Computed values

crystal, symmetry, theory, result
MoNiIr2, Pmmn, r2SCAN, conventional cell volume (Z = 2) 108.6 Å³
L12 NiPt3, Pm-3m, SCAN, conventional cell volume (4 atoms) 55.20 Å³
Ni3Zn3GaSb, "Amm2, No. 38", PBEsol, conventional cell volume (Z = 2) 215.9 Å³
Ag2ZrSeTe2, "Cmc21, No. 36", PET-OMat-S (machine-learned potential), conventional cell volume 634.3 Å³; number of atoms in the cell 24
NaAlHfO4, "I-4, No. 82", PBEsol, conventional cell volume (Z = 2) 227.4 Å³
ScLaInAlO6, "R3, No. 146", SevenNet-l3i5 (machine-learned potential), "conventional cell volume (hexagonal axes, Z = 3) 363.3 Å³"
NiCuAl2, "Cm, No. 8", r2SCAN, conventional cell volume (Z = 2) 99.56 Å³; volume per atom 12.45 Å³
ZrMo3, Fm-3m, r2SCAN, conventional cell volume 269.3 Å³; number of formula units Z 4
(PH4)(H2PO2), Cmme, r²SCAN+D4, conventional cell volume 367.2 Å³; number of formula units Z 4; volume per atom 9.180 Å³
AuIn5Se8, "C2, No. 5", r²SCAN+rVV10, conventional cell volume 787.1 Å³; number of formula units Z 2
Li4Ir, I4/m, PBEsol, conventional cell volume 136.6 Å³; number of formula units Z 2
CaCu5-type SrPt5, -, PBEsol, conventional cell volume 110.1 Å³; number of atoms in the cell 6; volume per atom 18.35 Å³
Sc5Bi2Sb2Te, C2/m, MACE-MPA-0 (machine-learned potential), conventional cell volume (Z = 2) 526.2 Å³
SrPaF6, Fm-3m, r2SCAN, conventional cell volume (32 atoms) 788.5 Å³
Ga2AlSb2P, "Imm2, No. 44", SCAN+rVV10, conventional cell volume (Z = 2) 306.0 Å³; volume per atom 25.50 Å³
AuCd2GaO4, "I-42m, No. 121", r2SCAN, conventional cell volume 239.0 Å³; number of formula units Z 2
HgAg3, Pm-3m, LDA, conventional cell volume (4 atoms) 68.09 Å³
delta-titanium nitride, -, r2SCAN, conventional cell volume (Z = 4) 76.21 Å³
α-Ti, P63/mmc, PBE, conventional cell volume (2 atoms) 34.78 Å³
nickel tungstate, "P2/c, No. 13", r²SCAN+rVV10, conventional cell volume 126.1 Å³; number of formula units Z 2
Pd5In, Pmm2, LDA, conventional cell volume (Z = 2) 181.4 Å³; volume per atom 15.11 Å³
Ga2PSb, R3m, PBE, conventional cell volume (hexagonal axes) 303.5 Å³; number of formula units Z 3; volume per atom 25.29 Å³
K2ThAu2Te4, "C2/m, No. 12", PBEsol, conventional cell volume (18 atoms) 584.2 Å³
LaNi5Sn2, "Immm, No. 71", r2SCAN, conventional cell volume 265.3 Å³; number of formula units Z 2